| crystal | space group | case | method | remark | result |
|---|---|---|---|---|---|
| Ba2SnF8 | C2/m | - | PET-MAD-S 1.6 (machine-learned potential) | - | elastic Debye temperature 222.6 K |
| Ta₂O₅–Nb₂O₅ glass (90 mol% Ta₂O₅, 10 mol% Nb₂O₅) | - | - | r2SCAN+rVV10 | a learned potential made the glass | density 7.149 g/cm³; Young's modulus 92.620 GPa; mean coordination of the cations 5.655; mean bond length 1.959 Å; formation energy -3.008 eV/atom |
| monoclinic FeCoPd₄Ni₁₀ | C2/m | -1% [010] uniaxial strain | HSE | - | calculated band gap 0.0 eV |
| monoclinic KLiCrCl₆ | C2 | - | r2SCAN+U+rVV10 | - | Curie temperature 42 K; mean field temperature 70 K; Curie Weiss temperature 70 K; magnon bandwidth 30 meV; spin wave stiffness 61 meV Å²; exchange stiffness 0.21 pJ/m |
| cubic BeZn₃Se₄ | P4̄3m | - | GGA-PBEsol | - | formation energy -0.7 eV per atom |
| monoclinic C₁₃H₉ClFNO | Cc | - | HSE | - | calculated band gap 4.6 eV |
| monoclinic Li₂Ni(PO₄)₂ | Cm | - | r2SCAN+U | - | magnetisation 0.34 T; spin polarisation at Fermi level -98 % |
| hexagonal MoNiRu | P6̄m2 | - | SevenNet-0 (machine-learned potential) | without LO-TO splitting | highest zone-center phonon 215 cm⁻¹ |